Simulation summary

[r²SCAN] Zr4PtSi4 in C2/m: r2SCAN electron-phonon resistivity at 300 K in the lowest-resistivity direction = 30.57 micro-ohm cm, ρ_max/ρ_min over crystal directions in r2SCAN = 1.87, phonon-limited resistivity at 77 K from the Ziman formula (r2SCAN) = 5.24 micro-ohm cm, r2SCAN phonon-limited TCR at 300 K = 0.387 % per K, τ_Drude (300 K, r2SCAN) = 11.3 fs, r2SCAN plasma frequency = 3.23 eV